First-principles data

Compound; Space group; Case; Theory; Remark; Result
orthorhombic ZrY2Se5; Cmcm, orthorhombic; -; r2SCAN+rVV10; -; "formation energy relative to the convex hull 119 meV/atom; cohesive energy E_c 5.36 eV/atom; ρ 4.55 g/cm3"
I4/mmm In(101) on F-43m TiPtGe(110); -; -; r2SCAN+rVV10; this method failed a lab check: work of separation; interfacial work of separation 2.04 J m⁻²
rhombohedral AcZn3Rb2F12; R-3m, rhombohedral; -; r²SCAN; -; "number of electrons in occupied 4p states per Rb atom 6.0; barycentre of the filled part of the Rb 4p band referenced to the Fermi energy -7.67 eV; number of electrons in occupied 3d states per Zn atom 9.8; barycentre of the filled part of the Zn 3d band referenced to the Fermi energy -3.72 eV; number of electrons in occupied 6d states per Ac atom 0.8; barycentre of the filled part of the Ac 6d band referenced to the Fermi energy -2.93 eV"
cubic AlCuNiHf; F-43m, cubic; -; MACE-MPA-0 (machine-learned potential); without LO-TO splitting; ω_max(Γ) 267 cm⁻¹
chalcopyrite GaCuTe2; I-42d, tetragonal; (110) surface; HSE06, as a correction to r2SCAN+rVV10; -; "surface ionisation energy calculated with HSE06 5.14 eV; HSE06 electron affinity of the most stable surface 3.74 eV"
La2Ni4PdGa3; P-4m2; -; r²SCAN; -; calculated energy gap 0.00 eV
SiO2; I-42d; -; r²SCAN; -; "percent change in lattice parameter a per 1% change in volume 0.45; percentage lattice strain Δc/c at 1% volume dilatation 0.10"
MgV(CO3)2; R-3; -; r2SCAN with spin–orbit coupling; -; orbital moment μ_L of V for spins parallel to [−0.02 1 0] -0.027 Bohr magnetons
Sr3FeTa2O9; C2/m; -; r2SCAN+U shifted to the HSE06 gap; -; "long-wavelength refractive index 2.10; electronic dielectric constant 4.39; refractive index at 589 nm 2.19; long-wavelength birefringence 0.033; Δn(589 nm) 0.067; E_onset (direct absorption, α = 1/μm) 2.47 eV"
rhombohedral MoCa3O6; R-3, rhombohedral; -; HSE06; -; "calculated lowest direct bandgap 4.02 eV; calculated band gap with SOC 4.01 eV"
tetragonal Mg2BaP2; I4/mmm, tetragonal; compare: structure; PBEsol; -; "PBEsol equilibrium volume 23.28 A^3/atom; energy of formation ΔE_f (GGA-PBEsol) -0.928 eV/atom"
orthorhombic Ni2ZnLu2; Immm, orthorhombic; -4.5% [100] uniaxial strain; HISS; -; "density of states within about 0.2 eV of the Fermi energy 0.478 states/eV per atom; strain energy 11.55 meV/atom; uniaxial stress (+ tensile, − compressive) -4.628 GPa"
monoclinic SnGd2O4; C2/c, monoclinic; -; r2SCAN+rVV10; -; calculated energy gap 2.20 eV
monoclinic BiRbSiS4; P2_1/c, monoclinic; -; r2SCAN+rVV10 shifted to the HSE06 gap; -; "refractive index at 589 nm approximately along c* 2.52; refractive index n along [010] at λ = 589 nm 2.68; refractive index at 589 nm for light polarized at 8° to a 2.74"
Y6Rh2Al; Immm; -; r²SCAN; -; density of states at the Fermi level 0.73 per eV per atom
orthorhombic SrGeBi; Cmcm, orthorhombic; -; r2SCAN+rVV10; -; "wavelength of the reflectance dip 510 nm; reflectance at the dip 41 %"
triclinic Pb2HIO6; P1, triclinic; -; r²SCAN; -; "V_zz at the H nucleus 3.74 ×10²¹ V/m²; electric field gradient asymmetry η at the hydrogen nucleus 0.06; absolute value of eQV_zz/h at the hydrogen nucleus 0.258 MHz; highest ν_NQR(H) 0.197 MHz; V_zz at the I nucleus 7.50 ×10²¹ V/m²; electric field gradient asymmetry η at the iodine nucleus 0.27"
tetragonal Au2Cs3Br; P4/mmm, tetragonal; -; r2SCAN with spin–orbit coupling; -; "valence-band spin-splitting energy 0.00 meV; valence-band spin-splitting coefficient α 0.00 eV Å; magnitude of the conduction-band spin splitting 0.00 meV; spin-splitting parameter α of the conduction band 0.00 eV Å"
NaCdIn2(PO4)3; C2/c; -; r²SCAN; -; "formation energy relative to the convex hull 0.0 meV/atom; cohesive energy E_c 4.95 eV/atom; ρ 4.43 g/cm3"
tetragonal GaPt4La2As3; P-4m2, tetragonal; -; r²SCAN; -; "ω_p 4.07 eV; √⟨v_F²⟩ 5.93 ×10⁵ m/s; resistivity–mean free path product (ρλ) 18.2 ×10⁻¹⁶ Ω m²; smallest principal plasma frequency 3.39 eV; maximum Drude plasma frequency 4.37 eV; ρ × λ (best axis) 15.8 ×10⁻¹⁶ Ω m²"
YRu2AlC; Cmcm; -; r²SCAN; -; "ω_p 3.53 eV; √⟨v_F²⟩ 3.02 ×10⁵ m/s; resistivity–mean free path product (ρλ) 12.7 ×10⁻¹⁶ Ω m²; smallest principal plasma frequency 2.23 eV; maximum Drude plasma frequency 4.27 eV; ρ × λ (best axis) 8.52 ×10⁻¹⁶ Ω m²"
tetragonal BiYCa; I4/mmm, tetragonal; -; r2SCAN+rVV10; -; density of states at the Fermi level 0.42 per eV per atom
tetragonal GaCuY2; P4/mmm, tetragonal; (110) surface, 4.9-Å-thick slab; PBEsol; -; density of states within about 0.2 eV of the Fermi energy 1.157 states/eV per atom
C12H11ClN2O; P21; -; r2SCAN+rVV10; -; calculated lowest direct bandgap 3.35 eV